Simulation summary

[PET-OMat-S (machine-learned potential)] SrIn2Bi (Pmmn): volume per atom = 33 Å³/atom
[r²SCAN+rVV10] Ba3SmInS6 (R-3c), absolute temperature 300 K: cubic-to-harmonic force ratio in percent at classical thermal displacements = 18, percent of heat-carrying phonon scattering due to four-phonon processes = 4, wave-like tunneling share of κL in percent = 12